When triclinic Sr3Ga4O9 [No. 2] is calculated with AMSET without the carriers' screening of phonons (r2SCAN's bands fitted to HSE06's, with spin-orbit coupling), the μe (AMSET, 900 K) is 6 cm2/V·s, the (S²σ)_max (n-type, T = 900 K, AMSET) is 2.0 μW/(cm K²), the AMSET-predicted Seebeck coefficient α at 900 K for 10¹⁹ cm⁻³ electron doping is -314 μV K⁻¹, the maximum n-type thermoelectric figure of merit at 900 K for an assumed κL is 0.15, the AMSET electron mobility along the second-best axis at 900 K is 6 cm2/V·s and the polar optical phonon scattering rate of electrons in the pure crystal at 900 K is 657.6 per ps.

When trigonal LuCuZnAsP [No. 156] (temperature: 900, bands: hse06, carriers: electrons, doping: 19) is calculated with AMSET without the carriers' screening of phonons (r2SCAN's bands fitted to HSE06's, with spin-orbit coupling), the μe (AMSET, 900 K) is 30 cm2/V·s, the AMSET electron mobility along the second-best axis at 900 K is 35 cm2/V·s, the relative contribution of polar optical phonons to electron scattering in the pure crystal at 900 K is 86 %, the polar optical phonon scattering rate of electrons in the pure crystal at 900 K is 107.5 per ps, the AMSET carrier mobility at an n-type doping level of 10¹⁹ cm⁻³ and T = 900 K is 29 cm2/V·s and the electron conductivity σn at 900 K (10¹⁹ electrons/cm³, AMSET) is 61 S/cm.